Simulation summary

When Ni13In9 with Zn on 3 of 13 Ni sites is calculated with r2SCAN, the volume change on formation from the elements is -13.2 %, the enthalpy of formation from the elements is -0.157 eV/atom and the energy above competing phases is 0.075 eV/atom.
We ran r2SCAN on B1 Cu1 Hg2 S4 in I-4 and found that its constant-volume heat capacity (Cv, 50 K) is 61.6 J/(mol K), its constant-volume heat capacity (Cv, 100 K) is 103.2 J/(mol K), its constant-volume heat capacity (Cv, 200 K) is 152.8 J/(mol K), its constant-volume heat capacity (Cv, 298 K) is 173.6 J/(mol K), its constant-volume heat capacity (Cv, 600 K) is 192.0 J/(mol K) and its constant-volume heat capacity (Cv, 1000 K) is 196.8 J/(mol K).
When Nb1 O1 in I-4m2 is calculated with PBEsol+DMFT, the Sommerfeld constant is 3.866 mJ/(mol K²). Experimentally, Nb1 O1 (ordered defect NaCl, Pm-3m) has a Sommerfeld coefficient of 2.48 mJ/(mol K²).
When Sr2Pd4As3P in P-4m2 is calculated with r2SCAN, the ΔE_hull is 30 meV atom⁻¹, the cohesive energy (E_coh) is 4.03 eV/atom, the DOS at E_F is 0.49 per eV per atom, the Sommerfeld parameter γ from the bare DOS at E_F is 11.5 mJ/(mol K²) and the density ρ is 7.27 g/cm³.
When Al(OH)2Br·2H2O in C2/c is calculated with r²SCAN+rVV10, the 50 K vibrational entropy is 19 J/(mol K), the 100 K vibrational entropy is 52 J/(mol K), the 200 K vibrational entropy is 115 J/(mol K), the 298 K vibrational entropy is 172 J/(mol K), the 600 K vibrational entropy is 306 J/(mol K) and the 1000 K vibrational entropy is 422 J/(mol K).
We ran r2SCAN on Nb4 W5 in I4/mmm and found that its ΔE_hull is 19 meV atom⁻¹, its cohesive energy (E_coh) is 7.33 eV/atom, its DOS at E_F is 0.52 per eV per atom, its Sommerfeld parameter γ from the bare DOS at E_F is 11.07 mJ/(mol K²), its density ρ is 14.28 g/cm³ and its E_form (SOC) is -0.031 eV/atom.
We ran r2SCAN on Ba4Zn2Si21 in Ama2 and found that its ΔE_hull is 5 meV atom⁻¹, its cohesive energy (E_coh) is 4.26 eV/atom, its DOS at E_F is 0.46 per eV per atom, its Sommerfeld parameter γ from the bare DOS at E_F is 28.9 mJ/(mol K²) and its density ρ is 3.75 g/cm³.
We ran r2SCAN on B2 O6 S1 in Ibam and found that its 50 K vibrational entropy is 4.5 J/(mol K), its 100 K vibrational entropy is 18.9 J/(mol K), its 200 K vibrational entropy is 58.5 J/(mol K), its 298 K vibrational entropy is 98.1 J/(mol K), its 600 K vibrational entropy is 204.3 J/(mol K) and its 1000 K vibrational entropy is 303.3 J/(mol K).
When MoAu3Te4 in P-43m (on the lattice of MoCu3Te4) is calculated with PBEsol+DMFT, the Sommerfeld constant is 32.048 mJ/(mol K²).
We ran r2SCAN on δ′-NbN (at 5 GPa) and found that its lowest optical-branch frequency at the BZ center (negative for an imaginary mode) is 179.7 cm-1, its orientation-averaged linear thermal expansion coefficient α_L(300 K) is 4.390 ppm/K, its α_⊥c(300 K) is 5.552 ppm/K, its linear thermal expansivity along c at room temperature is 2.066 ppm/K, its Grüneisen γ(300 K) is 1.618 and its molar heat capacity at constant pressure and 300 K is 36.84 J/(mol K). Experiment gives NbN (fcc, Fm-3m) at ambient pressure a linear thermal expansion coefficient of 10.1 10⁻⁶/K. Experiment gives NbN (phase not stated) at ambient pressure a linear thermal expansion coefficient of 10.1 10⁻⁶/K (293 to 543 K) and a heat capacity of 10.41 cal/(mol K) (293 K).
We ran r²SCAN+DMFT at 600 K with a fixed double counting on C1 Mn6 V3 in I4/mmm (double counting: fixed, bands: r2scan, kelvin: 600) and found that its magnetic-ion character at the poorer band edge in DMFT, set to 0 if gapless or if a wide band determines the gap is 0.00 % and its electronic heat capacity coefficient by DMFT is 66 mJ/(mol K²).
When F6 Hf1 Sr1 in P21/c is calculated with r2SCAN, the 50 K vibrational entropy is 28.0 J/(mol K), the 100 K vibrational entropy is 77.6 J/(mol K), the 200 K vibrational entropy is 161.6 J/(mol K), the 298 K vibrational entropy is 225.6 J/(mol K), the 600 K vibrational entropy is 353.6 J/(mol K) and the 1000 K vibrational entropy is 452.8 J/(mol K).
We ran r2SCAN on Na3RuH7 in P42/mnm and found that its 50 K vibrational entropy is 18 J/(mol K), its 100 K vibrational entropy is 56 J/(mol K), its 200 K vibrational entropy is 121 J/(mol K), its 298 K vibrational entropy is 174 J/(mol K), its 600 K vibrational entropy is 296 J/(mol K) and its 1000 K vibrational entropy is 410 J/(mol K).
When Hf11Co4Al9 in Cmmm is calculated with r2SCAN, the ΔE_hull is 29 meV atom⁻¹, the cohesive energy (E_coh) is 5.51 eV/atom, the DOS at E_F is 0.40 per eV per atom, the Sommerfeld parameter γ from the bare DOS at E_F is 22.6 mJ/(mol K²), the density ρ is 9.70 g/cm³ and the E_form (SOC) is -0.458 eV/atom.
We ran PBEsol+DMFT on Ni2BiSbO8 in Immm (on the lattice of Fe2BiSbO8) and found that its Sommerfeld constant is 38.81 mJ/(mol K²).
We ran r2SCAN on Au1 Pd1 Ta1 in Imm2 and found that its ΔE_hull is 0.0 meV atom⁻¹, its cohesive energy (E_coh) is 5.48 eV/atom, its DOS at E_F is 0.42 per eV per atom, its Sommerfeld parameter γ from the bare DOS at E_F is 2.97 mJ/(mol K²), its density ρ is 16.48 g/cm³ and its E_form (SOC) is -0.343 eV/atom.
We ran PET-MAD, harmonic, on a structure that the potential relaxed and DFT didn't on P2 Ru1 Zr1 in Pnma and found that its upper-to-lower edge frequency ratio of the lowest phonon band gap (machine-learning potential, 1 if no gap) is 1.03, its vibrational zero-point energy calculated with a machine learning force field is 48.4 meV atom⁻¹ and its vibrational contribution to the entropy at T = 298 K (ML potential) is 93.2 J/(mol K).
We ran PBEsol+DMFT on Al1 Cu4 Ti1 in Cmmm and found that its Sommerfeld constant is 5.292 mJ/(mol K²).
We ran r2SCAN on Y3Ni2Sn4 in C2/m and found that its ΔE_hull is 9 meV atom⁻¹, its cohesive energy (E_coh) is 4.54 eV/atom, its DOS at E_F is 0.51 per eV per atom, its Sommerfeld parameter γ from the bare DOS at E_F is 10.80 mJ/(mol K²), its density ρ is 7.01 g/cm³ and its E_form (SOC) is -0.684 eV/atom.
We ran r2SCAN on Na2Te2O7 in Imma and found that its 50 K vibrational entropy is 13 J/(mol K), its 100 K vibrational entropy is 55 J/(mol K), its 200 K vibrational entropy is 145 J/(mol K), its 298 K vibrational entropy is 220 J/(mol K), its 600 K vibrational entropy is 384 J/(mol K) and its 1000 K vibrational entropy is 517 J/(mol K).
We ran r²SCAN+U+rVV10 on Mo1 O5 V1 in P4/n and found that its constant-volume heat capacity (Cv, 50 K) is 18.9 J/(mol K), its constant-volume heat capacity (Cv, 100 K) is 53.9 J/(mol K), its constant-volume heat capacity (Cv, 200 K) is 100.8 J/(mol K), its constant-volume heat capacity (Cv, 298 K) is 125.3 J/(mol K), its constant-volume heat capacity (Cv, 600 K) is 156.8 J/(mol K) and its constant-volume heat capacity (Cv, 1000 K) is 167.3 J/(mol K).
When Co1 Ni5 in C2/m is calculated with r2SCAN, the ΔE_hull is 9 meV atom⁻¹, the cohesive energy (E_coh) is 4.67 eV/atom, the DOS at E_F is 0.98 per eV per atom, the Sommerfeld parameter γ from the bare DOS at E_F is 13.86 mJ/(mol K²) and the density ρ is 9.25 g/cm³.
When AcPd4H6 in P1 is calculated with r2SCAN, the ΔE_hull is 3 meV atom⁻¹, the cohesive energy (E_coh) is 3.44 eV/atom, the DOS at E_F is 0.12 per eV per atom, the Sommerfeld parameter γ from the bare DOS at E_F is 3.0 mJ/(mol K²), the density ρ is 8.83 g/cm³ and the E_form (SOC) is -0.352 eV/atom.
When Ga2 Hf3 N2 Nb1 in P3m1 is calculated with PBEsol+DMFT, the Sommerfeld constant is 8.488 mJ/(mol K²).